Simulation summary

| Crystal | Symmetry | Functional | Result |
|---|---|---|---|
| La2YRh4Sn3 | No. 115 | DFT-r2SCAN | energy above the ground-state hull 52 meV/atom; cohesive energy (E_coh) 5.19 eV/atom; N(EF) 0.60 per eV per atom; bare linear specific-heat coefficient γb 14.1 mJ/(mol K²); calculated density 8.39 g cm⁻³; formation energy E_f calculated with spin–orbit coupling (SOC) -0.838 eV/atom |
| NiPt2Cu4 | P1 | DFT-r2SCAN | energy above the ground-state hull 81 meV/atom; cohesive energy (E_coh) 4.58 eV/atom; N(EF) 0.59 per eV per atom; bare linear specific-heat coefficient γb 9.80 mJ/(mol K²); calculated density 13.24 g cm⁻³; formation energy E_f calculated with spin–orbit coupling (SOC) -0.063 eV/atom |
| Lu5Zr3Ni16As12 | P-62m | DFT-r2SCAN | energy above the ground-state hull 0.0 meV/atom; cohesive energy (E_coh) 4.95 eV/atom; N(EF) 0.49 per eV per atom; bare linear specific-heat coefficient γb 41.4 mJ/(mol K²); calculated density 9.29 g cm⁻³ |
| AgHg2InTe4 | No. 121 | self-consistent phonons (a learned potential corrected by r²SCAN+rVV10, on DFT's structure as the potential relaxed it when warm) | SCPH anharmonicity σ at T = 300 K excluding zero-point fluctuations (interatomic potential corrected to the r2SCAN level) 0.35; lowest static phonon frequency among unit-cell-doubling modes at 300 K from SCPH using an r²SCAN-corrected interatomic potential 5 1/cm; static frequency of the lowest Γ-point optical phonon at 300 K from SCPH with an r2SCAN-corrected potential 17 1/cm; static ω_min in the supercell (SCPH, r2SCAN-corrected ML potential, T = 300 K) 5 1/cm; vibrational entropy at 300 K from SCPH with an r2SCAN-corrected machine-learning potential 405.6 J/(mol K); F_vib(300 K, SCPH, r2SCAN-corrected MLIP) -79.4 meV/atom |